Compound  Space group  Functional  Remark  Total magnetic moment [μB per formula unit]
CuAu<sub>4</sub>Ga  No. 65  DFT-r2SCAN  -  0.00
Na<sub>4</sub>Pt<sub>4</sub>Al<sub>5</sub>  No. 139  DFT-r2SCAN  -  0.00
Lu<sub>3</sub>Ni<sub>2</sub>Pb<sub>4</sub>  No. 174  DFT-r2SCAN  -  0.00
PdNiCu<sub>2</sub>  No. 166  DFT-HSE06  another spin order may be lower  1.22
LiBa<sub>2</sub>Ag<sub>3</sub>S<sub>4</sub>  No. 115  r²SCAN+rVV10  -  0.00
Ti4CrC5  I4/m  DFT-r2SCAN  -  0.00
VWB<sub>2</sub>  No. 38  DFT-PBE  -  0.00
CsInS<sub>2</sub>  No. 82  DFT-PBE  -  0.00
Rb<sub>2</sub>P<sub>3</sub>  No. 69  r²SCAN+rVV10  -  0.00
Zn<sub>2</sub>VO<sub>4</sub>  No. 74  DFT-HSE06  -  0.00
RhPd<sub>8</sub>Cu<sub>2</sub>  No. 12  DFT-r2SCAN  -  2.76
CdIn<sub>2</sub>GeAs<sub>4</sub>  No. 82  r²SCAN+rVV10  -  0.00